Calculated properties

CsAuTe in Pmma, carriers: electrons; a thermal average over PBEsol's bands (fitted to HSE06's, with spin-orbit coupling); electron conductivity mass m*c from the HSE06 band structure 0.327 mₑ
BaAgSeF in P4/nmm; a thermal average over PBEsol's bands (fitted to HSE06's); electron conductivity mass m*c from the HSE06 band structure 0.345 mₑ
NaCd2InTe4 in I-42m; a thermal average over PBEsol's bands (fitted to HSE06's, with spin-orbit coupling); electron conductivity mass m*c from the HSE06 band structure 0.152 mₑ
ordered Mg0.5Cd0.5Te in P-4m2; a thermal average over PBEsol's bands (fitted to HSE06's, with spin-orbit coupling); electron conductivity mass m*c from the HSE06 band structure 0.161 mₑ
TbHI2 in R3m; a thermal average over PBEsol's bands (fitted to HSE06's); electron conductivity mass m*c from the HSE06 band structure 0.793 mₑ
MgP4 in P21/c; a thermal average over PBEsol's bands (fitted to HSE06's); electron conductivity mass m*c from the HSE06 band structure 0.485 mₑ; valence-band conductivity effective mass based on HSE06 bands 0.488 mₑ